compound & space group & case & method & remark & result & measured \\
\hline
BaVSn2F8 & P-1 & (010) surface, 5.5 Å film & PBEsol & - & largest spin moment on one atom 2.087 μB & - \\
Cu2MnSbS4 & Fmm2 & uud spin arrangement & HSE06 & - & largest spin moment on one atom 4.277 μB & - \\
MnGe4Se5 (100) surface & I4 & slab thickness = 8.7 Å & PBEsol & - & largest spin moment on one atom 4.099 μB & - \\
Rb2UBr6 & Fm-3m & +3% biaxial strain in the (001) plane & PBEsol & - & largest spin moment on one atom 1.920 μB; energy relative to the unstrained cell 2.507 meV/atom; mean in-plane stress, positive in tension 0.371 GPa & - \\
K2VI5Br & I4mm & - & LDA & - & largest spin moment on one atom 1.299 μB & - \\
BeV2O6 & C2 & neutral interstitial vanadium, cell size N_atoms = 36 & r²SCAN+D3(BJ)-ATM & doubtful: differences from other cells or methods may come from unequal k-meshes, smearings or other settings & largest spin moment on one atom 0.910 μB & - \\
Ba2V3O9 & P21 & - & MS-PBEl & - & largest spin moment on one atom 0.989 μB & - \\
BaCu3O4 & Cmmm & ε_biax = +2% in the (010) plane & HSE06 & doubtful & largest spin moment on one atom 0.647 μB & - \\
Fe & Fm-3m & - & HSE06 & - & largest spin moment on one atom 2.928 μB & Fe (fcc, Fm-3m): ordered moment 0.7 μB (for Fe, metastable fcc phase) \\
Ir2InO6 & P-31m & - & HSE06 & - & largest spin moment on one atom 0.769 μB & - \\
AmI2 & P21/c & - & BLYP+U & - & largest spin moment on one atom 6.700 μB & - \\
NpCl3 & P63/m & +1% uniaxial strain along [0001] & MS0 & - & largest spin moment on one atom 3.972 μB; energy relative to the unstrained cell 0.299 meV/atom; uniaxial stress, positive in tension 0.402 GPa & - \\
Ac2CoSnO6 & C2/m & - & PBEsol+SOC & not the ground state & largest spin moment on one atom 2.526 μB; largest orbital moment on one atom, in size 0.429 μB & - \\
MnCdGe2As4 & I-4 & - & HSE06 & - & largest spin moment on one atom 4.409 μB & - \\
AgCuF6 & R-3 & Zn substituting for Cu, 1 in 4 & PBEsol & - & largest spin moment on one atom 0.441 μB & - \\
Ga2V2O7 & C2/m & (110) surface, 4.9 Å film & r2SCAN & - & largest spin moment on one atom 0.826 μB & - \\
CsMnBr3 (10-10) surface & P63/mmc & slab thickness = 19.6 Å & HSE06 & not the ground state & largest spin moment on one atom 4.656 μB & - \\
CdLa2MnO6 & R-3 & - & DD-RSH-CAM & - & largest spin moment on one atom 2.977 μB & - \\
CdVF6 & Fm-3m & ferromagnetic & PBEsol & - & largest spin moment on one atom 0.828 μB & - \\
Sr2CoB2O6 & C2/m & - & r2SCAN & - & largest spin moment on one atom 2.712 μB & - \\
FePd8 & I4/mmm & neutral oxygen interstitial defect (O_i), cell size N_atoms = 27 & HSE06 & - & largest spin moment on one atom 3.856 μB & - \\
Ba2ZrMnO6 & Fm-3m & - & LDA+U & not the ground state & largest spin moment on one atom 2.913 μB & - \\